Computed values

Task: estimate the r2SCAN+U result for SrMoAsO6 (P312).
Answer: occupation n_4d per Mo atom 3.4, normalized first moment of the occupied Mo 4d projected density of states about the VBM -4.56 eV, occupation n_4s per As atom 0.7, normalized first moment of the occupied As 4s projected density of states about the VBM -10.02 eV, occupation n_4p per As atom 1.1 and normalized first moment of the occupied As 4p projected density of states about the VBM -6.50 eV

Q: What does r²SCAN give for Sn2Ga3RhLa3 (P-62m)?
A: The occupation n_5d per La atom is 2.2, the EF-referenced center of mass of the occupied La 5d partial DOS is -2.29 eV, the occupation n_4f per La atom is 0.2, the EF-referenced center of mass of the occupied La 4f partial DOS is -1.75 eV, the occupation n_4d per Rh atom is 8.2 and the EF-referenced center of mass of the occupied Rh 4d partial DOS is -2.59 eV.